First-principles data

tetragonal Ca-Pt-Ga compound CaPtGa6 in P4/mmm by r2SCAN → stiffness coefficient c11 121 GPa, stiffness coefficient c12 42.8 GPa, stiffness coefficient c13 71.3 GPa, stiffness coefficient c33 122 GPa, stiffness coefficient c44 28.8 GPa, stiffness coefficient c66 23.1 GPa
orthorhombic antimony sulfobromide in Pnma by r2SCAN+rVV10 → stiffness coefficient c44 17.7 GPa, stiffness coefficient c55 14.5 GPa, stiffness coefficient c66 8.8 GPa